NiTe (P4/nmm)
functional: r2SCAN+rVV10
exfoliation energy: 34.6 meV/Å²
exfoliation energy without the dispersion term: 17.0 meV/Å²

GaAl4N2As3 (R3m), +1.5% (0001) biaxial strain
functional: AM05
density of states within about 0.2 eV of the Fermi level: 0.059 states/eV per atom
energy relative to the unstrained cell: 4.017 meV/atom
mean in-plane stress, positive in tension: 2.490 GPa

Ba2Zn5Mn2As2Te4Se2 (P-4m2)
functional: r2SCAN+rVV10
net magnetic moment: 0.00 μB per atom

Cs3AuSi4 (Pmmn)
functional: r2SCAN meta-GGA
net magnetic moment: 0.00 μB per atom

Y2ScGa6 (P6/mmm)
functional: r2SCAN meta-GGA
plasma frequency: 4.62 eV
rms Fermi velocity: 6.56 ×10⁵ m/s
resistivity times mean free path: 15.7 ×10⁻¹⁶ Ω m²
lowest plasma frequency: 4.06 eV
highest plasma frequency: 4.87 eV
resistivity times mean free path along best axis: 14.6 ×10⁻¹⁶ Ω m²

pseudowollastonite-type BaGeO3, O vacancy, site (0.22, 0.41, 0.39), multiplicity 8, Wyckoff letter f
functional: DD-RSH-CAM
remark: further charges may be stable
transition level above valence band (+2/+1): 2.83 eV
transition level below conduction band (+2/+1): 4.92 eV
transition level above valence band (+1/0): 3.86 eV
transition level below conduction band (+1/0): 3.88 eV

ScZrS (P4/nmm)
functional: r2SCAN meta-GGA
permittivity at 633 nm (ε1): 1.4
permittivity at 633 nm (ε2): 11

CoPtAl5 (Cm), fixed CoNiAl5 cell
functional: r2SCAN meta-GGA
calculated band gap: 0.00 eV

Zn2PN3 (Cmc21)
functional: r2SCAN meta-GGA
thermal pressure at 300 K (a): 3.0 MPa/K
thermal pressure at 300 K (b): 3.3 MPa/K
thermal pressure at 300 K (c): 2.4 MPa/K

Co3NiSi4 (R3)
functional: r2SCAN meta-GGA
remark: metallic, and in good metals electrons carry most of the heat
electronic thermal conductivity by Wiedemann Franz at 300 K: 26 W/(m K)
bulk over shear modulus: 2.00
longitudinal sound speed: 7.65 km/s
transverse sound speed: 4.19 km/s
mean sound speed: 4.67 km/s
Debye temperature: 633 K
minimum lattice thermal conductivity: 1.8 W/(m K)

NiPtF6 (R-3)
functional: r2SCAN+U
mean electron effective mass: 4.60 electron masses

Pd3GeBi2 (Cmc21)
functional: r2SCAN meta-GGA
interband ε2 (0.5 eV): 91
interband ε2 (0.75 eV): 59
interband ε2 (1 eV): 61
interband ε2 (1.25 eV): 49
interband ε2 (1.5 eV): 34
interband ε2 (2 eV): 23

Ti3TaCoAl5 (P4mm), (110) surface, 5.9 Å film
functional: r2SCAN+rVV10
remark: doubtful: the cells may be in different spin or electronic states, so their differences needn't come from the stated change
density of states within about 0.2 eV of the Fermi level: 0.870 states/eV per atom

Bi3PtO7 (C2221)
functional: r2SCAN meta-GGA
remark: has imaginary modes; may be too low, without LO-TO splitting
highest phonon frequency: 665 cm-1

MgCd2TeSe2 (I-4m2), light: lamp, lifetime: 1, gap: HSE06, bands: semilocal
functional: HSE06, with r2SCAN's spin-orbit correction
calculated band gap in the cell: 1.63 eV

Sm2ThS5 (Pnma), calculated at 300 K
functional: r2SCAN meta-GGA
cubic forces at classical thermal displacements percent of harmonic: 16
four phonon percent of heat carrying phonons scattering: 5
tunnelling percent of conductivity: 14

K2LiOCl (P4/mmm)
functional: DFT (PBEsol)
volume: 20.9 Å³ per atom

Zr5Ru4Pt (P4/mmm)
functional: r2SCAN meta-GGA
electrons per atom (filled shells, Zr 4d): 2.9
band centre from the Fermi level (filled shells, Zr 4d): -3.00 eV
electrons per atom (filled shells, Ru 4d): 7.4
band centre from the Fermi level (filled shells, Ru 4d): -2.81 eV
electrons per atom (filled shells, Pt 5d): 8.9
band centre from the Fermi level (filled shells, Pt 5d): -4.18 eV

Y5Os4Si14 (P21/c)
functional: r2SCAN meta-GGA
volume: 17.6 Å³ per atom

2H beta-GaSe, substitutional Br impurity at the Se site
functional: r2SCAN+rVV10 with HSE06 band edges
zero phonon line (hole capture at charge 0): 1.24 eV
relaxation energy (hole capture at charge 0): 0.69 eV
mean phonon energy (hole capture at charge 0): 15 meV
lower bound on the Huang Rhys factor (hole capture at charge 0): 45.6
classical barrier to nonradiative capture (hole capture at charge 0): 0.11 eV
emission peak if radiative (hole capture at charge 0): 0.55 eV

AlCl3 (R-3)
functional: r2SCAN+D3(BJ)
calculated band gap: 6.07 eV

EuAuP (P63/mmc)
functional: r2SCAN meta-GGA
sizes of spin moments (with spin-orbit coupling, Eu): 6.80 μB
net spin moment (with spin-orbit coupling): 6.99 μB per formula unit

zinc-blende CdSe (F-43m)
functional: HSE06 hybrid DFT
calculated band gap: 1.58 eV
experiment: band gap 1.7 eV (zincblende, 300 K)

ScPd14Te (P4/mmm)
functional: r2SCAN meta-GGA
electrons per atom (filled shells, Sc 3d): 1.6
band centre from the Fermi level (filled shells, Sc 3d): -2.75 eV
electrons per atom (filled shells, Pd 4d): 9.3
band centre from the Fermi level (filled shells, Pd 4d): -2.54 eV
electrons per atom (filled shells, Te 5s): 1.7
band centre from the Fermi level (filled shells, Te 5s): -12.68 eV